DFT results

## TiW (Cmme)
DFT (PBEsol) results
unit cell volume (8 atoms): 128.0 Å³

## Cs<sub>2</sub>AgVSe<sub>4</sub> (Fddd)
r2SCAN+rVV10 results
cell volume V: 2118 Å³
number of formula units Z: 8
volume per atom: 33.09 Å³